Simulation summary

We ran DFT-r2SCAN on Ca2AuN (R-3m) and found that its avg. Bader charge (Ca) is 1.41 e, its avg. Bader charge (Au) is -0.85 e and its avg. Bader charge (N) is -1.97 e.
When RbLaNb6Cl18 (R3) is calculated with r2SCAN+rVV10, the avg. Bader charge (Rb) is 0.89 e, the avg. Bader charge (La) is 2.13 e, the avg. Bader charge (Nb) is 1.39 e and the avg. Bader charge (Cl) is -0.63 e.
We ran r2SCAN+rVV10 on C18H14Br4 (P-1) and found that its avg. Bader charge (C) is -0.03 e, its avg. Bader charge (H) is 0.06 e and its avg. Bader charge (Br) is -0.06 e.
When Sr3CoRuO6 (C2/c) is calculated with r2SCAN+U, the avg. Bader charge (Sr) is 1.59 e, the avg. Bader charge (Co) is 1.29 e, the avg. Bader charge (Ru) is 1.73 e and the avg. Bader charge (O) is -1.30 e.
We ran r2SCAN+rVV10 on CsHgSbTe3 (Cmc21) and found that its avg. Bader charge (Cs) is 0.77 e, its avg. Bader charge (Hg) is 0.08 e, its avg. Bader charge (Sb) is 0.69 e and its avg. Bader charge (Te) is -0.52 e.
When Zr2Ge (Pnma) is calculated with DFT-r2SCAN, the avg. Bader charge (Zr) is 0.97 e and the avg. Bader charge (Ge) is -1.95 e.
We ran DFT-r2SCAN on Y2Pt3AgGe4 (P-4m2) and found that its avg. Bader charge (Y) is 1.81 e, its avg. Bader charge (Pt) is -1.33 e, its avg. Bader charge (Ag) is -0.27 e and its avg. Bader charge (Ge) is 0.16 e.
When CaMg3Ag2 (P6_3/mmc) is calculated with DFT-r2SCAN, the avg. Bader charge (Ca) is 1.36 e, the avg. Bader charge (Mg) is 1.27 e and the avg. Bader charge (Ag) is -2.59 e.
We ran DFT-r2SCAN on Ba3Zn4Ga2 (C2/m) and found that its avg. Bader charge (Ba) is 1.19 e, its avg. Bader charge (Zn) is -0.49 e and its avg. Bader charge (Ga) is -0.81 e.
When LaCo4Al (Cmmm) is calculated with DFT-r2SCAN, the avg. Bader charge (La) is 1.35 e, the avg. Bader charge (Co) is -0.52 e and the avg. Bader charge (Al) is 0.72 e.
When Na3Sc(BO3)2 (P2_1/c) is calculated with DFT-r2SCAN, the avg. Bader charge (Na) is 0.88 e, the avg. Bader charge (Sc) is 2.15 e, the avg. Bader charge (B) is 2.40 e and the avg. Bader charge (O) is -1.60 e.
When Mn2P5O15 (P2/c) is calculated with r2SCAN+U, the avg. Bader charge (Mn) is 1.85 e, the avg. Bader charge (P) is 3.89 e and the avg. Bader charge (O) is -1.54 e.
When TaNi4Ir (F-43m) is calculated with DFT-r2SCAN, the avg. Bader charge (Ta) is 1.59 e, the avg. Bader charge (Ni) is -0.18 e and the avg. Bader charge (Ir) is -0.87 e.
We ran DFT-r2SCAN on Y8Zn (I4/mmm) and found that its avg. Bader charge (Y) is 0.33 e and its avg. Bader charge (Zn) is -1.84 e.
We ran r2SCAN+U on melanothallite (Cu2OCl2) and found that its avg. Bader charge (Cu) is 1.10 e, its avg. Bader charge (O) is -1.11 e and its avg. Bader charge (Cl) is -0.54 e.
We ran r2SCAN+rVV10 on LiH2F3 (Pnma) and found that its avg. Bader charge (Li) is 0.92 e, its avg. Bader charge (H) is 0.75 e and its avg. Bader charge (F) is -0.81 e.
When Ba3MgUS6 (R-3c) is calculated with r2SCAN+rVV10, the avg. Bader charge (Ba) is 1.48 e, the avg. Bader charge (Mg) is 1.69 e, the avg. Bader charge (U) is 2.07 e and the avg. Bader charge (S) is -1.37 e.
When BaZrCl6 (C2/c) is calculated with r2SCAN+rVV10, the avg. Bader charge (Ba) is 1.63 e, the avg. Bader charge (Zr) is 2.44 e and the avg. Bader charge (Cl) is -0.68 e.
We ran DFT-r2SCAN on CuAu6Zn3 (P2_1/m) and found that its avg. Bader charge (Cu) is 0.34 e, its avg. Bader charge (Au) is -0.38 e and its avg. Bader charge (Zn) is 0.65 e.
When Ni2RuIrAl4 (R-3m) is calculated with DFT-r2SCAN, the avg. Bader charge (Ni) is -0.97 e, the avg. Bader charge (Ru) is -2.98 e, the avg. Bader charge (Ir) is -3.38 e and the avg. Bader charge (Al) is 2.08 e.
When Y2NiPd (Pmn2_1) is calculated with DFT-r2SCAN, the avg. Bader charge (Y) is 1.57 e, the avg. Bader charge (Ni) is -1.40 e and the avg. Bader charge (Pd) is -1.74 e.
When Mg3AuAl3Si2 (P-62m) is calculated with DFT-r2SCAN, the avg. Bader charge (Mg) is 1.61 e, the avg. Bader charge (Au) is -3.84 e, the avg. Bader charge (Al) is 1.59 e and the avg. Bader charge (Si) is -2.89 e.
We ran r2SCAN+rVV10 on C8H14Cl5InN6O3 (P-1) and found that its avg. Bader charge (In) is 1.79 e, its avg. Bader charge (C) is 0.93 e, its avg. Bader charge (O) is -1.25 e, its avg. Bader charge (N) is -1.33 e, its avg. Bader charge (H) is 0.42 e and its avg. Bader charge (Cl) is -0.68 e.
We ran DFT-r2SCAN on Ce2C3 (I-43d) and found that its avg. Bader charge (Ce) is 1.60 e and its avg. Bader charge (C) is -1.07 e.